DFT results

* Sb on SiGe(100): r2SCAN interfacial energy γ 0.63 J/m^2
* SrAl2As2 (space group P63/mmc): r2SCAN VB1–VB2 splitting 1.25 eV
* EuAl$_{2}$Se$_{4}$ (space group #66), calculated at 600 K: r²SCAN+rVV10 median velocity of phonons carrying heat along the best-conducting direction 1.5 km s⁻¹, median lifetime of phonons carrying heat along the best-conducting direction 3.4 ps
* CoGaGe (space group F-43m): PBEsol (remark: without LO-TO splitting) top zone-centre optical mode 227 1/cm
* GaAs, $\mathrm{V_{As}}$–$\mathrm{Se_{As}}$ complex: HSE06 (remark: Se_As–v_As(-2) can rearrange into a lower defect; Se_As–v_As can rearrange into a lower defect) metastable (-1/-2) defect level above the top of the valence band 1.19 eV, metastable (-1/-2) defect level below the bottom of the conduction band 0.16 eV
* SrTeF$_{6}$ (space group #14): r2SCAN volume per atom 16.5 Å³/atom
* Zr$_{6}$AlGaP (space group #174): HSE06 density of states N(E) averaged over approximately E$_{F}$ ± 0.2 eV 0.607 states/eV per atom
* CmZnAsO (space group #129): r2SCAN Cm 6d orbital occupancy per atom 1.4, centroid of the occupied Cm 6d PDOS (VBM set to zero) -4.39 eV, Cm 5f orbital occupancy per atom 7.1, centroid of the occupied Cm 5f PDOS (VBM set to zero) -2.76 eV, number of 3d electrons per zinc atom in filled states 10, normalized first moment of the occupied Zn 3d projected density of states about the VBM -7.49 eV
* Pd$_{4}$CuAg$_{4}$ (space group #139): r2SCAN (remark: metallic, and in good metals electrons carry most of the heat) B/G ratio 3.15, longitudinal sound velocity 4.30 km s⁻¹, v$_{t}$ 2.03 km s⁻¹, Debye velocity 2.28 km s⁻¹, Θ$_{D}$ 273 K, minimal lattice thermal conductivity (k$_{min}$) 0.75 W/m·K
* LaScO$_{2}$Se (space group #63): r2SCAN closest Sc–O contact distance 2.05 angstrom, closest La–O contact distance 2.41 angstrom, closest La–Se contact distance 3.18 angstrom
* CuNbO$_{3}$ (space group #12): r²SCANh formation enthalpy -2.17 eV atom⁻¹
* CaRhSi2 (space group Cmcm): r2SCAN theoretical bandgap 0.00 eV
* Ruddlesden-Popper Ba$_{2}$SnO$_{4}$: r2SCAN shear modulus μ 55.9 GPa, elastic modulus 143 GPa, Poisson coefficient 0.28, mass density 6.60 g/cm³, hydrostatic bulk modulus 110 GPa, universal anisotropy 0.23 [experiment: Ba2SnO4 (I4/mmm): density = 6.4 g/cm³ (nanostructure, experimental, nanocrystalline powder, hydrostatic in toluene)]
* Ti2Ta2Nb3 (space group C2/m): r2SCAN width of the photon-energy range with hyperbolic dispersion 0.00 eV, interband ε$_{2}$ averaged over 800–2500 nm 58
* HfTi$_{4}$Fe$_{5}$ (space group #123): r2SCAN theoretical E$_{g}$ (with SOC) 0.00 eV
* ZrOSe (space group #129): HSE06 theoretical minimum direct energy gap 1.36 eV, theoretical E$_{g}$ (with SOC) 1.20 eV, theoretical E$_{g}$^dir (with SOC) 1.20 eV